Calculated properties

ordered Ta0.25Nb0.75Se2 [R-3m] was studied in r²SCAN+rVV10, where its N(EF) including spin-orbit coupling equals 0.61 per eV per atom.

Ba4AuAsO [Cmcm] was studied in r²SCAN+rVV10, where its N(EF) including spin-orbit coupling equals 0.37 per eV per atom.